Simulation summary

r2SCAN with HSE06 band edges gives Ba_K in moskvinite KNa₂YSi₆O₁₅ (growth conditions giving the lowest defect formation energy) (remark: further charges may be stable) a formation energy with the Fermi level at midgap of -1.08 eV.